DFT results

When Rb2NpBr4F2 (space group C2/m) is calculated with r²SCAN+rVV10, the dNN(Np–F) is 2.09 angstrom, the dNN(Np–Br) is 2.80 angstrom and the dNN(Rb–F) is 2.88 angstrom.
When CaMnO3 (calcium manganese oxide) (space group P6322) is calculated with r²SCAN+U, the dNN(Mn–O) is 1.90 angstrom and the dNN(Ca–O) is 2.36 angstrom.
When Ta4Nb5Pd2 (space group P-1) is calculated with r2SCAN, the dNN(Nb–Nb) is 2.79 angstrom, the dNN(Pd–Pd) is 2.79 angstrom and the dNN(Ta–Ta) is 2.79 angstrom.
We ran r2SCAN on FeU2S5 (space group C2/c) and found that its dNN(Fe–S) is 2.47 angstrom and its dNN(U–S) is 2.67 angstrom.
We ran r2SCAN on PtAs (platinum arsenide) (space group P-3m1) and found that its dNN(Pt–As) is 2.41 angstrom.
We ran r2SCAN on Li2BaSe2 (space group I4/mmm) and found that its dNN(Li–Se) is 2.56 angstrom and its dNN(Ba–Se) is 3.47 angstrom.
When Sr3WO6 (strontium tungsten oxide) (space group C2/m) is calculated with r2SCAN, the dNN(W–O) is 1.93 angstrom and the dNN(Sr–O) is 2.41 angstrom.
We ran r2SCAN on Ag2ZnGa3 intermetallic (space group C2/m) and found that its dNN(Zn–Ga) is 2.72 angstrom and its dNN(Ag–Ga) is 2.74 angstrom.
We ran r2SCAN on In5Se (space group P4/mmm) and found that its dNN(In–Se) is 3.06 angstrom and its dNN(In–In) is 3.29 angstrom.
When ordered IrGa0.5Al0.5 (space group P4/mmm) is calculated with r2SCAN, the dNN(Ir–Al) is 2.60 angstrom and the dNN(Ir–Ga) is 2.61 angstrom.
We ran r2SCAN on Ba7In2P (barium indium phosphide) (space group C2/c) and found that its dNN(Ba–P) is 3.27 angstrom and its dNN(Ba–In) is 3.47 angstrom.
When Sn6TaOF15 (space group Cc) is calculated with r2SCAN, the dNN(Ta–O) is 1.82 angstrom, the dNN(Ta–F) is 1.92 angstrom and the dNN(Sn–F) is 2.05 angstrom.
When NbIrAuZn intermetallic (space group P4mm) is calculated with r2SCAN, the dNN(Ir–Zn) is 2.63 angstrom, the dNN(Nb–Ir) is 2.72 angstrom and the dNN(Au–Zn) is 2.75 angstrom.
We ran r²SCAN+rVV10 on Tl3CeSb3Se8 (space group R-3m) and found that its dNN(Ce–Se) is 2.87 angstrom, its dNN(Sb–Se) is 2.87 angstrom and its dNN(Tl–Se) is 3.22 angstrom.
We ran r2SCAN on ScHfRhPd intermetallic (space group F-43m) and found that its dNN(Hf–Rh) is 2.83 angstrom and its dNN(Sc–Pd) is 2.83 angstrom.
We ran r2SCAN on Y3Ag2Ga3 intermetallic (space group Cmcm) and found that its dNN(Ga–Ga) is 2.55 angstrom, its dNN(Ag–Ga) is 2.60 angstrom and its dNN(Y–Ga) is 3.07 angstrom.
When Sc6RuSn2 (space group P-62m) is calculated with r2SCAN, the dNN(Sc–Ru) is 2.70 angstrom and the dNN(Sc–Sn) is 2.99 angstrom.
We ran r²SCAN+rVV10 on K3CeP2S8 (space group P21/c) and found that its dNN(P–S) is 2.00 angstrom, its dNN(Ce–S) is 2.89 angstrom and its dNN(K–S) is 3.10 angstrom.
We ran r2SCAN on La6Co13Pb intermetallic (space group I4/mcm) and found that its dNN(Co–Co) is 2.36 angstrom, its dNN(La–Co) is 3.03 angstrom and its dNN(La–Pb) is 3.42 angstrom.
We ran r2SCAN on TiVZn6 intermetallic (space group P4/mmm) and found that its dNN(V–Zn) is 2.71 angstrom, its dNN(Zn–Zn) is 2.71 angstrom and its dNN(Ti–Zn) is 2.73 angstrom.
We ran r²SCAN+rVV10 on CuHgZrI6 (copper mercury zirconium iodide) (space group Cm) and found that its dNN(Cu–I) is 2.57 angstrom, its dNN(Cu–Hg) is 2.78 angstrom and its dNN(Zr–I) is 2.83 angstrom.
When KCO2N5 (space group P21/c) is calculated with r2SCAN, the dNN(O–N) is 1.23 angstrom, the dNN(N–N) is 1.32 angstrom, the dNN(C–N) is 1.33 angstrom and the dNN(K–N) is 2.85 angstrom.
When Ba2Rh5Ga4 (space group Fmmm) is calculated with r2SCAN, the dNN(Rh–Ga) is 2.45 angstrom and the dNN(Ba–Rh) is 3.43 angstrom.
When Ba6P2I3Br (space group C2/m) is calculated with r²SCAN+rVV10, the dNN(Ba–P) is 3.16 angstrom, the dNN(Ba–Br) is 3.33 angstrom and the dNN(Ba–I) is 3.48 angstrom.